Within HSE06+D3(BJ), monoclinic C₄HN₅ (space group P2₁/c) (pressurized to 2 GPa) is found to have a theoretical band gap of 4.94 eV.
orthorhombic Rh₂FeMn₃As₃ (space group Amm2) was studied in DFT-r2SCAN, where its main component Vzz of the EFG tensor at Fe equals 3.73 ×10²¹ V/m², its EFG asymmetry parameter η at the Fe site equals 0.96, its main component Vzz of the EFG tensor at Rh equals 1.99 ×10²¹ V/m² and its EFG asymmetry parameter η at the Rh site equals 0.79.
Within DFT-r2SCAN, scheelite-type Mo₂YLiO₈ (space group I-4) is found to have an E_hull of 4 meV atom⁻¹, a crystal binding energy relative to isolated atoms of 5.91 eV atom⁻¹ and a ρ_calc of 4.73 g/cm³. In the lab, Mo2YLiO8 (scheelite, I41/a) shows a density of 4.67 g/cm³ (single crystal).
monoclinic KHF (space group C2/m) was studied in DFT-r2SCAN, where its minimum optical phonon frequency ω_min at the Γ point (imaginary modes negative) equals 68.65 cm⁻¹, its average electronic part of the relative permittivity equals 1.784 and its n_avg (long-wavelength limit, mean over directions) equals 1.336.